Crystal, Symmetry, System, Method, Result
orthorhombic EuPd₂Al, Cmcm, -, DFT (r2SCAN), computed bandgap energy 0.00 eV
CdCl2, R-3m, -, r²SCAN+rVV10, DOS effective mass of electrons m_de 0.378 m_0; electron effective mass in the lightest direction 0.368 m_0; effective electron mass m_n* in the direction of largest mass 0.424 m_0; vertical energy gap from the conduction band edge to the next band up 2.61 eV; hole density-of-states effective mass 11.72 m_0; smallest principal effective mass of holes 1.048 m_0
hexagonal Ta₃GaB₄, P6̄m2, -, "phonons alone in PBEsol, at 300 K", electron mean free path at 300 K 10.1 nm
orthorhombic BaCaPt, Pnma, -, DFT (r2SCAN), D_calc 6.71 g cm⁻³; decomposition energy (negative if stable) 31 meV/atom; E_coh per atom 4.00 eV atom⁻¹; DOS(E_F) 0.32 per eV per atom
tetragonal KNaGa₂Al₂, P4mm, -, "phonons alone in PBEsol, at 300 K", electron mean free path at 300 K 5.1 nm
tetragonal Li₂PdH₂, I4/mmm, -, r²SCAN with the coupling to phonons, Sommerfeld constant γ from r2SCAN 0.89 mJ/(mol K²)
Ge3Si7, Imm2, at 2 GPa, DFT-LDA, mean atomic volume 19.8 Å³ per atom
tetragonal CsNiF₄, P4/mbm, -, r²SCAN+U, ΔH_f -2.34 eV atom⁻¹
half-Heusler ScNiSb, F-43m, +1% biaxial strain in the (111) plane, PET-OMat-S (machine-learned potential), mean atomic volume 19.2 Å³ per atom
Zn2PI, R3m, "sheet, 1 layer", SevenNet-0+D3(BJ) (machine-learned potential), cleavage energy E_cl 0.28 J/m²
tetragonal V₅S₄, I4/m, "double counting: fixed, kelvin: 600", "PBEsol+DMFT at 600 K with a fixed double counting, paramagnetic", charge gap of the paramagnetic DMFT solution 0.0 eV; DMFT mass enhancement 1.3; Sommerfeld coefficient γ per formula unit from DMFT 18.8 mJ/(mol K²); largest persistent on-site moment along one axis in the paramagnetic DMFT solution 0.2 μB; largest unscreened (instantaneous) local moment along one axis within DMFT 1.86 μB
tetragonal SrCuN, P4₂/mmc, element: Cu, DFT (r2SCAN), average screening-induced shift of the copper 2p3/2 level 0.28 eV